Calculated properties

Within r²SCAN with HSE06 band edges, Sr vacancy in BaSrO2 (space group R-3m) (in the growth that favours it most) (remark: further charges may be stable) is found to have a ΔHf (EF = E_VBM + Eg/2) of 0.89 eV.

A vacancy on the N sublattice in MgGa2SiN4 (space group I-42m) (in the growth that favours it most) was studied in r²SCAN with HSE06 band edges, where its ΔHf (EF = E_VBM + Eg/2) equals 2.32 eV.

Cr on Sc's site in ScTiSbO6 (space group P-31c) (in the growth that favours it most) was studied in r²SCAN with HSE06 band edges, where its ΔHf (EF = E_VBM + Eg/2) equals 0.86 eV.

Within r²SCAN with HSE06 band edges, a vacancy on the Li sublattice in Li4Ca2MgSi2N6 (space group C2/m) (in the growth that favours it most) (remark: further charges may be stable) is found to have a ΔHf (EF = E_VBM + Eg/2) of 0.48 eV.

A Li-for-Be substitution in Na2BeSiO4 (space group P2_1/c) (in the growth that favours it most) was studied in r²SCAN with HSE06 band edges (remark: further charges may be stable), where its ΔHf (EF = E_VBM + Eg/2) equals -0.06 eV.

Within r²SCAN with HSE06 band edges, the H interstitial in octalithium plumbate (space group R-3) (in the growth that favours it most) (remark: further charges may be stable) is found to have a ΔHf (EF = E_VBM + Eg/2) of 0.63 eV.

Within r²SCAN+rVV10 with HSE06 band edges, a S antisite on the Hg site in MgHg2S3 (space group Cmc2_1) (in the growth that favours it most) (remark: further charges may be stable) is found to have a ΔHf (EF = E_VBM + Eg/2) of 1.83 eV.

F on O's site in SrZr4(AsO4)6 (space group R-3) (site 18f at 0.08 0.22 0.7, in the growth that favours it most) was studied in r²SCAN with HSE06 band edges, where its ΔHf (EF = E_VBM + Eg/2) equals 0.76 eV.

Interstitial H in SrS3 (space group P-421m) (in the growth that favours it most) was studied in r²SCAN with HSE06 band edges, where its ΔHf (EF = E_VBM + Eg/2) equals 1.59 eV.

Within r²SCAN with HSE06 band edges, a Bi antisite on the In site in Bi2In4S9 (space group P-3c1) (site 4d at 1/3 2/3 0.32, in the growth that favours it most) (remark: further charges may be stable) is found to have a ΔHf (EF = E_VBM + Eg/2) of 0.09 eV.

Within r²SCAN+rVV10 with HSE06 band edges, Sb on Te's site in rock-salt BaTe (space group Fm-3m) (in the growth that favours it most) is found to have a ΔHf (EF = E_VBM + Eg/2) of 0.83 eV.

Within r²SCAN+rVV10 with HSE06 band edges, a vacancy on the H sublattice in C20H10BF2N3S4 (space group P-1) (site 2i at 0.34 0.01 0.49, in equilibrium with the phases into which the crystal would decompose) is found to have a ΔHf (EF = E_VBM + Eg/2) of 2.26 eV.

Within r²SCAN with HSE06 band edges, a Ce-for-Cu substitution in Cu2TiSe3 (space group C2/m) (site 4i at 0.04 0 0.16, in the growth that favours it most) (remark: further charges may be stable) is found to have a ΔHf (EF = E_VBM + Eg/2) of 1.67 eV.

Within r²SCAN with HSE06 band edges, an As antisite on the Si site in chalcopyrite zinc silicon diarsenide (space group I-42d) (in the growth that favours it most) is found to have a ΔHf (EF = E_VBM + Eg/2) of 0.96 eV.

An As-for-Si substitution in beta-trisilicon tetranitride (in the growth that favours it most) was studied in r²SCAN with HSE06 band edges (remark: further charges may be stable), where its ΔHf (EF = E_VBM + Eg/2) equals 4.10 eV.

A Mg-for-La substitution in La4Si2O7S3 (space group I4_1/amd) (site 16h at 0 0.01 0.34, in the growth that favours it most) was studied in r²SCAN with HSE06 band edges (remark: further charges may be stable), where its ΔHf (EF = E_VBM + Eg/2) equals 0.89 eV.